DFT results

Li5O5Sb (C2/m, #12); derived from HSE06, and from the study of self-trapping (r2SCAN+rVV10, with the carrier's self-interaction removed), with any spin-orbit correction; calculated band gap, with any spin-orbit shift, less the depth of the self-trapped electron's level 3.61 eV